Simulation summary

We ran r²SCAN on Rh$_{3}$Ir (space group P4/mmm, no. 123) and found that its colour parameter L* is 92, its colour parameter a* is -1, its b* (CIELAB color) is 3 and its chroma in the CIE L*a*b* colour space is 3.
We ran r²SCAN on HfRh4Zn3 (space group P4/mmm) and found that its colour parameter L* is 77, its colour parameter a* is -2, its b* (CIELAB color) is 1 and its chroma in the CIE L*a*b* colour space is 2.
When LaFeCoC$_{2}$ (space group I$\bar{4}$m2, no. 119) is calculated with r²SCAN, the colour parameter L* is 78, the colour parameter a* is -1, the b* (CIELAB color) is 5 and the chroma in the CIE L*a*b* colour space is 5.
We ran r²SCAN on YPt2AlSi (space group P4/nmm) and found that its colour parameter L* is 77, its colour parameter a* is -4, its b* (CIELAB color) is 15 and its chroma in the CIE L*a*b* colour space is 15.
We ran r²SCAN on SrIr$_{2}$SnSb (space group P4/nmm, no. 129) and found that its colour parameter L* is 75, its colour parameter a* is -2, its b* (CIELAB color) is 7 and its chroma in the CIE L*a*b* colour space is 7.
When Cs3Ca4F12 (space group Im-3m) is calculated with r²SCAN, the colour parameter L* is 20, the colour parameter a* is -1, the b* (CIELAB color) is -2 and the chroma in the CIE L*a*b* colour space is 2.
When NbCo2Cu (space group P4/mmm) is calculated with r²SCAN, the colour parameter L* is 85, the colour parameter a* is -1, the b* (CIELAB color) is 1 and the chroma in the CIE L*a*b* colour space is 1.
When BaMg2PtAg (space group I4mm) is calculated with r²SCAN, the colour parameter L* is 84, the colour parameter a* is 0.00, the b* (CIELAB color) is 10 and the chroma in the CIE L*a*b* colour space is 10.
When Pt2SbS6 (space group C2/m) is calculated with r2SCAN+rVV10, the colour parameter L* is 69, the colour parameter a* is 0.00, the b* (CIELAB color) is -6 and the chroma in the CIE L*a*b* colour space is 6.
We ran r²SCAN on Sr$_{3}$Au$_{4}$Al$_{7}$ (space group C2/m, no. 12) and found that its colour parameter L* is 84, its colour parameter a* is -2, its b* (CIELAB color) is 3 and its chroma in the CIE L*a*b* colour space is 4.
When BiSc$_{6}$Se$_{5}$ (space group C2/m, no. 12) is calculated with r²SCAN, the colour parameter L* is 56, the colour parameter a* is 1, the b* (CIELAB color) is -10 and the chroma in the CIE L*a*b* colour space is 10.
We ran r²SCAN on PdAu$_{3}$Zn$_{4}$ (space group Pmma, no. 51) and found that its colour parameter L* is 87, its colour parameter a* is 13, its b* (CIELAB color) is 19 and its chroma in the CIE L*a*b* colour space is 23.